NaS2Yb (R-3m, no. 166) by r2SCAN → conventional cell volume (hexagonal axes, 12 atoms) 259.4 Å³
CoFe2Ni (P-6m2, no. 187) by EAM (force field) → conventional cell volume 45.10 Å³, number of formula units Z 1
CuPPtS2 (Cmc21, no. 36) by HSE06 → conventional cell volume (Z = 4) 330.9 Å³
Ge5PbSi3Sn (P1, no. 1) by GFN1-xTB (tight binding) → conventional cell volume (Z = 1) 254.2 Å³
CsCN (Pmmn) by r2SCAN → conventional cell volume (6 atoms) 188.8 Å³, volume per atom 31.46 Å³
ReSeTe (P-3m1) by LDA (remark: doubtful: it relaxed to a cell whose proportions differ from the given one's by over 8%) → conventional cell volume 127.3 Å³, number of atoms in the cell 6
IrNaSn3 (P3121, no. 152) by PBE → conventional cell volume 362.2 Å³, number of atoms in the cell 15
BiCl6Cs2Tl (Fm-3m, no. 225) by PET-OMAD-S (machine-learned potential) → conventional cell volume 1445 Å³, number of atoms in the cell 40
NiSi2 (Fm-3m) by SevenNet-0 (machine-learned potential) → conventional cell volume 160.8 Å³, number of atoms in the cell 12
AgCuHgI4 (I-4, no. 82) by r2SCAN+rVV10 → conventional cell volume (14 atoms) 478.1 Å³, volume per atom 34.15 Å³
Na2Mn(NH2)4 (P21/c) by r2SCAN → conventional cell volume 558.0 Å³, number of atoms in the cell 60
BiNa4S8Sc3 (R-3m, no. 166) by r2SCAN → conventional cell volume (hexagonal axes, Z = 3) 1013 Å³, volume per atom 21.10 Å³
Br2Li4Se2Sr (P4/mmm, no. 123) by PBE → conventional cell volume 234.8 Å³, number of atoms in the cell 9
CsMgSe3Y (Cmcm, no. 63) by r2SCAN+rVV10 → conventional cell volume (24 atoms) 743.5 Å³
AlAsBSb (R3m, no. 160) by MACE-MPA-0 (machine-learned potential) → conventional cell volume (hexagonal axes) 252.0 Å³, number of formula units Z 3
AlKMo2O8 (P-3m1, no. 164) by optB88-vdW → conventional cell volume 188.7 Å³, number of formula units Z 1
AgRh (Pm-3m, no. 221) by HSE12 → conventional cell volume (Z = 1) 31.39 Å³, volume per atom 15.69 Å³
CuIrS4Sn (P4122, no. 91) by r2SCAN+rVV10 → conventional cell volume (28 atoms) 520.2 Å³, volume per atom 18.58 Å³
HfO8Si2Sn (I-4m2, no. 119) by PBE → conventional cell volume (Z = 2) 266.3 Å³, volume per atom 11.09 Å³
GeSi9 (R3m, no. 160) by GFN1-xTB (tight binding) → conventional cell volume (hexagonal axes) 665.7 Å³, number of formula units Z 3, volume per atom 22.19 Å³
As2HfMgPt2 (I-42d, no. 122) by PET-OMAD-S (machine-learned potential) → conventional cell volume 456.2 Å³, number of atoms in the cell 24
Al4As5Ga (Imm2, no. 44) by MACE-MPA-0+D3(BJ) (machine-learned potential) → conventional cell volume 456.0 Å³, number of formula units Z 2, volume per atom 22.80 Å³
CuNiO2 (I41/amd) by r2SCAN+U → conventional cell volume 147.8 Å³, number of formula units Z 4
AsBaPd2Sn (P4/nmm, no. 129) by r2SCAN → conventional cell volume 225.1 Å³, number of atoms in the cell 10